First-principles data

Ag2MoI4O14 (space group C2/c) by r2SCAN meta-GGA → mean Bader basin volume (Ag) 19.0 Å³, mean Bader basin volume (Mo) 9.1 Å³, mean Bader basin volume (I) 15.8 Å³, mean Bader basin volume (O) 14.3 Å³